Simulation summary

magnesium germanium arsenide (110) [I$\bar{4}$2d] grown on magnesium silicon arsenide (110) [I$\bar{4}$2d] | r2SCAN+rVV10 (remark: not checked against measurements) | valence-band offset (MgGeAs$_2$ minus MgSiAs$_2$) 0.19 eV | conduction-band offset (MgGeAs$_2$ minus MgSiAs$_2$) -0.04 eV
ScNiBi (110) [F$\bar{4}$3m] grown on aluminum antimonide (110) [F$\bar{4}$3m] | r2SCAN+rVV10 with HSE06 band edges | valence-band offset (ScNiBi minus AlSb) 1.14 eV | conduction-band offset (ScNiBi minus AlSb) -0.212 eV
beryllium carbide (111) [Fm$\bar{3}$m] grown on alumina (01$\bar{1}$2) [R$\bar{3}$c] | r2SCAN+rVV10 with HSE06 band edges | valence-band offset (Be$_2$C minus Al$_2$O$_3$) 4.54 eV | conduction-band offset (Be$_2$C minus Al$_2$O$_3$) -1.75 eV
magnesium chloride (0001) [P$\bar{3}$m1] grown on In$_4$Sn$_3$O$_{12}$ (01$\bar{1}$) [P$\bar{1}$] | r2SCAN+rVV10 with HSE06 band edges | valence-band offset (MgCl$_2$ minus In$_4$Sn$_3$O$_{12}$) -1.16 eV | conduction-band offset (MgCl$_2$ minus In$_4$Sn$_3$O$_{12}$) 3.06 eV
strontium orthotitanate (001) [I4/mmm] grown on barium telluride (100) [Fm$\bar{3}$m] | r2SCAN+rVV10 with HSE06 band edges | valence-band offset (Sr$_2$TiO$_4$ minus BaTe) -1.32 eV | conduction-band offset (Sr$_2$TiO$_4$ minus BaTe) 0.17 eV
aluminum phosphide (110) [F$\bar{4}$3m] grown on strontium titanate (110) [Pm$\bar{3}$m] | r2SCAN+rVV10 with HSE06 band edges | valence-band offset (AlP minus SrTiO$_3$) 2.91 eV | conduction-band offset (AlP minus SrTiO$_3$) 1.84 eV